First-principles data

NbCoNiGa [F-43m] by r2SCAN -> intraband plasma frequency 1.39 eV, RMS Fermi velocity 1.39 ×10⁵ m/s, bulk resistivity × electron mean free path 45.1 ×10⁻¹⁶ Ω m²
orthorhombic Sr2CuAg3 [Fmmm] by r2SCAN -> intraband plasma frequency 4.75 eV, RMS Fermi velocity 7.92 ×10⁵ m/s, bulk resistivity × electron mean free path 18.2 ×10⁻¹⁶ Ω m², smallest principal plasma frequency 4.02 eV, maximum plasma frequency 5.16 eV, product of resistivity and electron mean free path along the most favourable axis 15.7 ×10⁻¹⁶ Ω m²
orthorhombic Y11Ag4In9 [Cmmm] by r2SCAN -> intraband plasma frequency 2.46 eV, RMS Fermi velocity 3.08 ×10⁵ m/s, bulk resistivity × electron mean free path 28.2 ×10⁻¹⁶ Ω m², smallest principal plasma frequency 1.55 eV, maximum plasma frequency 3.51 eV, product of resistivity and electron mean free path along the most favourable axis 14.7 ×10⁻¹⁶ Ω m²
hexagonal PtAu15 [P-6m2] by r2SCAN -> intraband plasma frequency 7.33 eV, RMS Fermi velocity 11.0 ×10⁵ m/s, bulk resistivity × electron mean free path 10.5 ×10⁻¹⁶ Ω m², smallest principal plasma frequency 7.24 eV, maximum plasma frequency 7.38 eV, product of resistivity and electron mean free path along the most favourable axis 10.4 ×10⁻¹⁶ Ω m²
hexagonal CsRb4NaBi2 [P-6m2] by r²SCAN+rVV10 -> intraband plasma frequency 0.54 eV, RMS Fermi velocity 2.58 ×10⁵ m/s, bulk resistivity × electron mean free path 715 ×10⁻¹⁶ Ω m²
TiTaAl6 [P4/mmm] by r2SCAN -> intraband plasma frequency 2.86 eV, RMS Fermi velocity 4.47 ×10⁵ m/s, bulk resistivity × electron mean free path 28.5 ×10⁻¹⁶ Ω m², smallest principal plasma frequency 2.57 eV, maximum plasma frequency 2.99 eV, product of resistivity and electron mean free path along the most favourable axis 26.4 ×10⁻¹⁶ Ω m²
tetragonal YRh2Ga [P4/mmm] by r2SCAN -> intraband plasma frequency 3.20 eV, RMS Fermi velocity 6.03 ×10⁵ m/s, bulk resistivity × electron mean free path 30.4 ×10⁻¹⁶ Ω m², smallest principal plasma frequency 2.87 eV, maximum plasma frequency 3.79 eV, product of resistivity and electron mean free path along the most favourable axis 21.4 ×10⁻¹⁶ Ω m²
cubic BiCu3O4 [Pm-3n] by r²SCAN+U -> intraband plasma frequency 1.96 eV, RMS Fermi velocity 2.64 ×10⁵ m/s, bulk resistivity × electron mean free path 36.4 ×10⁻¹⁶ Ω m², transport spin polarization Pt -100 %
TiPdIn [Cmcm] by r2SCAN -> intraband plasma frequency 2.71 eV, RMS Fermi velocity 2.99 ×10⁵ m/s, bulk resistivity × electron mean free path 21.7 ×10⁻¹⁶ Ω m², smallest principal plasma frequency 2.14 eV, maximum plasma frequency 3.11 eV, product of resistivity and electron mean free path along the most favourable axis 18.1 ×10⁻¹⁶ Ω m²
tetragonal BaFe2C2 [I4/mmm] by r2SCAN -> intraband plasma frequency 2.00 eV, RMS Fermi velocity 2.23 ×10⁵ m/s, bulk resistivity × electron mean free path 30.2 ×10⁻¹⁶ Ω m², smallest principal plasma frequency 1.71 eV, maximum plasma frequency 2.12 eV, product of resistivity and electron mean free path along the most favourable axis 26.5 ×10⁻¹⁶ Ω m²
monoclinic Pd8Pt2Bi [C2/m] by r2SCAN -> intraband plasma frequency 3.15 eV, RMS Fermi velocity 2.27 ×10⁵ m/s, bulk resistivity × electron mean free path 13.6 ×10⁻¹⁶ Ω m², smallest principal plasma frequency 2.76 eV, maximum plasma frequency 3.47 eV, product of resistivity and electron mean free path along the most favourable axis 11.8 ×10⁻¹⁶ Ω m²
monoclinic SrRhBi [P21/m] by r²SCAN+rVV10 -> intraband plasma frequency 1.85 eV, RMS Fermi velocity 3.04 ×10⁵ m/s, bulk resistivity × electron mean free path 47.8 ×10⁻¹⁶ Ω m², smallest principal plasma frequency 0.64 eV, maximum plasma frequency 3.04 eV, product of resistivity and electron mean free path along the most favourable axis 18.8 ×10⁻¹⁶ Ω m²
orthorhombic TiMnPt2 [Pmmm] by r2SCAN -> intraband plasma frequency 4.58 eV, RMS Fermi velocity 4.32 ×10⁵ m/s, bulk resistivity × electron mean free path 11.4 ×10⁻¹⁶ Ω m², smallest principal plasma frequency 3.51 eV, maximum plasma frequency 5.69 eV, product of resistivity and electron mean free path along the most favourable axis 8.18 ×10⁻¹⁶ Ω m²
tetragonal CaMgAu [P4/nmm] by r2SCAN -> intraband plasma frequency 5.30 eV, RMS Fermi velocity 6.91 ×10⁵ m/s, bulk resistivity × electron mean free path 12.9 ×10⁻¹⁶ Ω m², smallest principal plasma frequency 4.13 eV, maximum plasma frequency 5.79 eV, product of resistivity and electron mean free path along the most favourable axis 10.8 ×10⁻¹⁶ Ω m²
tetragonal MgGa2Ge [P4/mmm] by r2SCAN -> intraband plasma frequency 10.09 eV, RMS Fermi velocity 13.6 ×10⁵ m/s, bulk resistivity × electron mean free path 6.89 ×10⁻¹⁶ Ω m², smallest principal plasma frequency 9.67 eV, maximum plasma frequency 10.89 eV, product of resistivity and electron mean free path along the most favourable axis 6.05 ×10⁻¹⁶ Ω m²
Fe2RhPt [P4/mmm] by r2SCAN -> intraband plasma frequency 4.33 eV, RMS Fermi velocity 4.37 ×10⁵ m/s, bulk resistivity × electron mean free path 12.0 ×10⁻¹⁶ Ω m², smallest principal plasma frequency 3.31 eV, maximum plasma frequency 5.87 eV, product of resistivity and electron mean free path along the most favourable axis 6.68 ×10⁻¹⁶ Ω m²